Calculated properties

1. Cr1 F6 K3 in Fm-3m, #225: HSE06 electronic part of the relative permittivity (ε_el) 1.99, index of refraction (n) 1.41, birefringence δ 0.000, R (below E_g) 0.029, clamped-ion polarisability 9.84 Å³ per formula unit
2. HgBeS2 in Pmn21: HSE06 electronic part of the relative permittivity (ε_el) 6.28, index of refraction (n) 2.51, birefringence δ 0.192, R (below E_g) 0.185, clamped-ion polarisability 11.7 Å³ per formula unit
3. As1 Ge1 P1 Zn1 in Cc, #9: r2SCANh electronic part of the relative permittivity (ε_el) 10.76, lowest optical phonon frequency at Γ 87 cm-1, ω_max(Γ) with LO–TO splitting 395 cm-1
4. Gd2Si2O7 in P21/c: HSE06 electronic part of the relative permittivity (ε_el) 3.35, index of refraction (n) 1.83, birefringence δ 0.029, R (below E_g) 0.086, clamped-ion polarisability 13.7 Å³ per formula unit
5. Al2 H8 Mg1 in P-3m1, #164: r2SCAN and r2SCAN+rVV10 (remark: has imaginary modes) electronic part of the relative permittivity (ε_el) 2.90, index of refraction (n) 1.70, birefringence δ 0.035, R (below E_g) 0.068, clamped-ion polarisability 12.4 Å³ per formula unit, highest polar LO phonon frequency 2104 cm-1
6. K2 S5 in P2_12_12_1, #19: r2SCAN and r2SCAN+rVV10 electronic part of the relative permittivity (ε_el) 4.21, ε_ion 2.68, index of refraction (n) 2.05, birefringence δ 0.133, R (below E_g) 0.119, clamped-ion polarisability 22.0 Å³ per formula unit